DFT results

formula & space group & theory & result \\
\hline
orthorhombic RuRe$_3$ & Imm2 & r²SCAN & conventional cell volume (Z = 2) 115.2 Å³ \\
trigonal ZrCdSeO$_6$ & P312 & MACE-MPA-0 (machine-learned potential) & unit cell volume (9 atoms) 116.6 Å³ \\
trigonal In$_3$BN$_4$ & P3m1 & DFT-LDA & unit-cell volume (8 atoms) 103.9 Å³; volume per atom 12.99 Å³ \\
Ca2AlSi & Amm2 & optB88-vdW & volume of the conventional unit cell 204.7 Å³; number of formula units Z 2; volume per atom 25.59 Å³ \\